Q: What does r2SCAN give for the Y-Pd-Zn-Cd compound Y3Pd3Zn2Cd (space group #38)?
A: The unit cell volume is 364.3 Å³ and the number of formula units Z is 2.

Task: estimate the PBE result for the Ag-Cu-In compound AgCuIn (space group #156).
Answer: volume of the conventional unit cell (3 atoms) 52.95 Å³

Task: estimate the r2SCAN result for the sodium manganese platinum silicide Na2MnPt9Si5 (space group #5).
Answer: volume of the conventional unit cell 609.6 Å³, number of formula units Z 2 and volume per atom 17.93 Å³

Task: estimate the rVV10 result for Hf3Si2 (space group P4/mbm).
Answer: conventional cell volume (10 atoms) 182.7 Å³